1. ordered In0.5Ga0.5O (No. 166): Boltzmann equation in the hybrid HSE06 (remark: without scattering by electrons, k-mesh untested; metallic, and in good metals electrons carry most of the heat; the lattice part leaves out scattering by electrons, so may be too high) ratio of largest to smallest principal lattice thermal conductivity at 300 K from the phonon Boltzmann equation at the HSE06 level 1.72, lattice thermal conductivity along the least conductive direction at 300 K (BTE, HSE06) 12.12 W/(m·K), average lattice thermal conductivity at 300 K from the Boltzmann transport equation (HSE06) 17.91 W/(m·K), directionally averaged HSE06 κL at 300 K with 20 nm grains 6.66 W/(m·K)